Computed values

Q: What does r2SCAN+rVV10 give for C₄H₇N₃O₄S (P2₁/c, #14)?
A: The electron m* (∥ b) is 3.1 m_0 and the electron effective mass along a is 5.8 m_0.